DFT results

Calculations on amorphous W35Ni25P25B15 with r²SCAN (remark: a learned potential made the glass) yield a total DOS at the Fermi level of 0.44 per eV per atom and a γ_band of 1.2 ×10⁻⁴ k_B/K per atom.
With r²SCAN, we obtain for amorphous Mo77Cu23 (remark: a learned potential made the glass; some cells are partly ordered) a total DOS at the Fermi level of 0.73 per eV per atom and a γ_band of 2.0 ×10⁻⁴ k_B/K per atom.
With r²SCAN, we obtain for SmAsSe [P4/nmm] a D(EF) of 0.14 per eV per atom, a γ_band of 0.99 mJ/(mol K²) and a theoretical density of 7.22 g/cc.
With r²SCAN, we obtain for amorphous Ni50W30B20 (remark: a learned potential made the glass) a total DOS at the Fermi level of 0.67 per eV per atom and a γ_band of 1.9 ×10⁻⁴ k_B/K per atom.
Calculations on amorphous W78Ti22 with r²SCAN (remark: a learned potential made the glass; some cells are partly ordered) yield a total DOS at the Fermi level of 0.77 per eV per atom and a γ_band of 2.2 ×10⁻⁴ k_B/K per atom.
With r²SCAN, we obtain for amorphous Ti45B32Ta23 (remark: a learned potential made the glass) a total DOS at the Fermi level of 0.71 per eV per atom and a γ_band of 2.0 ×10⁻⁴ k_B/K per atom.
With r²SCAN, we obtain for amorphous Ti69N31 (remark: a learned potential made the glass; some cells are partly ordered) a total DOS at the Fermi level of 0.71 per eV per atom and a γ_band of 2.0 ×10⁻⁴ k_B/K per atom.
With r²SCAN, we obtain for amorphous Zr64Cu36 (remark: a learned potential made the glass) a total DOS at the Fermi level of 0.91 per eV per atom and a γ_band of 2.5 ×10⁻⁴ k_B/K per atom.
With r²SCAN, we obtain for amorphous W51Y20Pd17Al12 (remark: a learned potential made the glass; the alloy has partly unmixed) a total DOS at the Fermi level of 0.65 per eV per atom and a γ_band of 1.8 ×10⁻⁴ k_B/K per atom.
Calculations on amorphous Ni50B35W15 with r²SCAN (remark: a learned potential made the glass) yield a total DOS at the Fermi level of 0.51 per eV per atom and a γ_band of 1.4 ×10⁻⁴ k_B/K per atom.
With r²SCAN, we obtain for amorphous Zr54Ni46 (remark: a learned potential made the glass) a total DOS at the Fermi level of 0.88 per eV per atom and a γ_band of 2.5 ×10⁻⁴ k_B/K per atom.
With r²SCAN, we obtain for amorphous Ta62B26N6Nb6 (remark: a learned potential made the glass) a total DOS at the Fermi level of 0.49 per eV per atom and a γ_band of 1.4 ×10⁻⁴ k_B/K per atom.